- Pd7Te3(11-2) surface (space group C2/m, No. 12): RPBE energy of hydrogen adsorption with the revised Perdew–Burke–Ernzerhof (RPBE) functional -0.14 eV, E_ads of CO (RPBE) -1.157 eV, RPBE ΔΔE_ads (H − CO) 1.02 eV
- SrCa3S4 (space group P4/mmm, No. 123): WC E_form -2.21 eV per atom
- Hf2TiN (space group P6_3/mmc, No. 194): r2SCAN meta-GGA E_form -0.94 eV per atom
- Ba2Ta2O7 (space group C2/m, No. 12): r2SCAN meta-GGA electron effective mass in a direction tilted 9 degrees from the perpendicular to the ab plane 0.51 m0, effective electron mass in the b direction 0.57 m0, electron effective mass me* at 9° from a 0.58 m0
- Ca8Rh3Ag2 (space group Cmmm, No. 65): r2SCAN meta-GGA mean Ca Bader volume 16.7 Å³, mean Rh Bader volume 40.2 Å³, mean Ag Bader volume 49.5 Å³
- amorphous Ge29Sb27S28Se16: r²SCAN+rVV10 (remark: a learned potential made the glass) volumetric mass density 4.596 g cm⁻³, Young's modulus E 28.567 GPa, average coordination number 2.890, mean bond distance 2.516 angstrom, energy of formation from the elements -0.104 eV per atom
- ZnNiF4 (space group P-1, No. 2), at 300 K: r²SCAN+U phonon thermal conductivity along the a axis 2.0 W m-1 K-1, lattice thermal conductivity κl in the b direction 1.9 W m-1 K-1, LTC along the c-axis 2.6 W m-1 K-1
- D022 VAl3 (space group I4/mmm), -1.6% uniaxial strain along [100]: MACE-MPA-0 (machine-learned potential) mean atomic volume 14.2 Å3/atom
- Sr2Ir3Ga9 (space group C2/c, No. 15): r2SCAN meta-GGA mean Bader effective charge QB of Sr 1.30 e, mean Bader effective charge QB of Ir -1.44 e, mean Bader effective charge QB of Ga 0.19 e
- C18H20N2Se2 (space group P-1, No. 2): r²SCAN+rVV10 Se 4p electron count per atom (filled states) 3.8, occupied Se 4p band centre relative to the VBM -2.60 eV
- B1 magnesium selenide(311) surface, top layer half a layer of Mg, then Se: r2SCAN meta-GGA surface energy σ 0.72 J/m^2
- Mg3Si6P8 (space group P4_332, No. 212), S atom occupying a P lattice site (S_P), site 24e at 0.11 0.14 0.38, in the growth that favours it most: r²SCAN with HSE06 band edges ΔEf(q = +1) with the Fermi energy at the VBM -0.31 eV, ΔEf(q = 0) with the Fermi energy at the VBM 1.97 eV, ΔEf(q = -1) with the Fermi energy at the VBM 3.76 eV